Simulation summary

We ran HSE06 on LiScPtGe (F-43m) and found that its calculated electronic band gap is 1.34 eV. When LaRhTeO6 (P-31c) is calculated with r2SCAN, the highest polar longitudinal optical phonon frequency is 698 cm^-1. We ran r2SCAN on NaC4N3 (P-1) and found that its phonon contribution to the Helmholtz free energy (T = 50 K) is 116 meV atom⁻¹, its phonon contribution to the Helmholtz free energy (T = 100 K) is 113 meV atom⁻¹, its phonon contribution to the Helmholtz free energy (T = 200 K) is 102 meV atom⁻¹, its phonon contribution to the Helmholtz free energy (T = 298 K) is 84 meV atom⁻¹, its phonon contribution to the Helmholtz free energy (T = 600 K) is -2 meV atom⁻¹ and its phonon contribution to the Helmholtz free energy (T = 1000 K) is -165 meV atom⁻¹. When LuBi3O6 (R-3) is calculated with DD-RSH-CAM, the calculated Eg (DD-RSH-CAM) is 4.33 eV. When an aluminum substitutional on magnesium in MgCd3S4 (P-43m) (at the allowed chemical potentials that minimize its formation energy) is calculated with r2SCAN+rVV10 with HSE06 band edges, the formation energy in the +1 charge state with the Fermi level at the valence band maximum is -2.11 eV and the formation energy in the 0 charge state with the Fermi level at the valence band maximum is 0.55 eV. When Pd2Au3Sn8 (P2/m) is calculated with r2SCAN, the density of states at the Fermi level with spin-orbit coupling is 0.37 per eV per atom. When β-Al0.5In0.5GaO3/β-In0.5Ga1.5O3 on β-Al0.5In0.5GaO3(001) is calculated with a dielectric-dependent hybrid+SOC, the conduction band offset ΔEc (positive if lower in the first layer) is -0.274 eV, the calculated band gap of the first layer is 4.66 eV and the calculated band gap of the second layer is 4.52 eV. We ran r2SCAN on MgPa4O10 (I4/m) (remark: without LO-TO splitting) and found that its highest optical phonon frequency at Γ is 510 cm^-1.